When In<sub>4</sub>GaSb<sub>5</sub> [I-4] is calculated with DFT (PBEsol), the volume of the unit cell is 666.5 Å³ and the number of atoms in the cell is 20. When indium monochloride (InCl) [Pnma] is calculated with DFT (PBE), the unit cell volume is 250.0 Å³, the number of atoms in the cell is 8 and the volume per atom is 31.25 Å³. We ran r2SCAN meta-GGA on Ba2Sc2O5 [Cmmm] and found that its unit-cell volume is 281.3 Å³ and its number of formula units Z is 2. We ran PBE0 on Sr<sub>2</sub>Zr<sub>7</sub>O<sub>16</sub> [R-3] and found that its cell volume V (hexagonal axes, Z = 3) is 948.8 Å³ and its volume per atom is 12.65 Å³. We ran DFT-LDA on HfPdAuAl [F-43m] and found that its cell volume V (16 atoms) is 261.7 Å³. We ran r2SCAN meta-GGA on Lu [P63/mmc] and found that its conventional cell volume is 57.92 Å³ and its number of atoms in the cell is 2. We ran r2SCAN meta-GGA on Sn<sub>2</sub>LaPt [Cmcm] and found that its conventional cell volume (16 atoms) is 393.1 Å³. We ran DFT (PBEsol) on TiGe [P6<sub>3</sub>/mmc] and found that its unit cell volume is 83.74 Å³ and its number of formula units Z is 2. When PrSmS<sub>3</sub> [R-3] is calculated with r2SCAN+rVV10, the unit cell volume (hexagonal axes, Z = 6) is 831.0 Å³. When Y3Au7In2 [P-3m1] is calculated with r2SCAN meta-GGA, the unit cell volume is 248.0 Å³ and the number of formula units Z is 1. When Hg<sub>2</sub>PCl [R3m] is calculated with PET-OMat-S (machine-learned potential), the volume of the conventional unit cell (hexagonal axes) is 360.5 Å³ and the number of formula units Z is 3. We ran SevenNet-l3i5 (machine-learned potential) on spinel tritin tetranitride and found that its volume of the unit cell is 764.5 Å³ and its number of formula units Z is 8. We ran PBE0 on SrSi4O9 [P21] and found that its cell volume is 398.7 Å³ and its number of atoms in the cell is 28. We ran DFT (PBEsol) on B2 MgY and found that its unit-cell volume (Z = 1) is 53.12 Å³. When Cs<sub>2</sub>Na<sub>2</sub>TiTe<sub>4</sub> [C222] is calculated with DFT-LDA, the unit-cell volume is 685.7 Å³ and the number of formula units Z is 2. We ran DFT (PBEsol) on caesium tetrachlorozincate (Cs<sub>2</sub>ZnCl<sub>4</sub>) [P2<sub>1</sub>/m] and found that its unit-cell volume (14 atoms) is 460.2 Å³. When h-tungstia [P6/mmm] is calculated with PET-OMat-S (machine-learned potential), the unit cell volume is 187.8 Å³, the number of formula units Z is 3 and the volume per atom is 15.65 Å³. When CsCl-type ZrRu is calculated with PET-OMat-S (machine-learned potential), the volume of the unit cell (2 atoms) is 34.99 Å³. We ran PET-OMat-S (machine-learned potential) on NbRuSi<sub>2</sub> [P4/nmm] and found that its volume of the conventional unit cell (Z = 2) is 121.5 Å³ and its volume per atom is 15.19 Å³. We ran r2SCAN meta-GGA on sodium hafnate (Na<sub>2</sub>HfO<sub>3</sub>) [C2/c] and found that its volume of the unit cell is 587.0 Å³ and its number of formula units Z is 8. We ran r2SCAN meta-GGA on chalcopyrite copper gallium ditelluride and found that its volume of the conventional unit cell is 437.3 Å³ and its number of formula units Z is 4. We ran HSE06 hybrid DFT on silver thioaluminate (AgAlS<sub>2</sub>) [P4<sub>2</sub>/m] and found that its unit cell volume is 247.0 Å³ and its number of atoms in the cell is 8. We ran MACE-MPA-0 (machine-learned potential) on Ba<sub>2</sub>LuPdO<sub>6</sub> [Fm-3m] and found that its volume of the conventional unit cell (40 atoms) is 587.1 Å³. We ran r2SCAN+rVV10 on MgCdPb2O4 [I4mm] and found that its unit cell volume is 840.9 Å³ and its number of formula units Z is 6. When α-elemental tin is calculated with r2SCAN meta-GGA, the unit cell volume (8 atoms) is 282.9 Å³. We ran Stillinger-Weber (force field) on CdZn3S2Te2 [Cmm2] and found that its unit cell volume (16 atoms) is 405.1 Å³. When TlNbOBr4 [C2] is calculated with r2SCAN+rVV10, the cell volume V is 378.4 Å³ and the number of atoms in the cell is 14. We ran DFT (PBEsol) on CsKLiSb [P2<sub>1</sub>/m] and found that its conventional cell volume is 300.7 Å³ and its number of atoms in the cell is 8. We ran r2SCAN+SOC on TiNb<sub>2</sub>Ga [P4/mmm] and found that its conventional cell volume is 67.09 Å³, its number of formula units Z is 1 and its volume per atom is 16.77 Å³. We ran MACE-MPA-0 (machine-learned potential) on RuCu<sub>4</sub>Al<sub>7</sub> [Pmmm] and found that its volume of the conventional unit cell (Z = 1) is 193.9 Å³. When Rb<sub>3</sub>Sc<sub>2</sub>AlSb<sub>3</sub>H<sub>3</sub> [R3] is calculated with MS1, the unit-cell volume (hexagonal axes, Z = 3) is 1115 Å³. We ran PW91 on 2H-gallium monoarsenide and found that its cell volume V is 94.88 Å³, its number of atoms in the cell is 4 and its volume per atom is 23.72 Å³.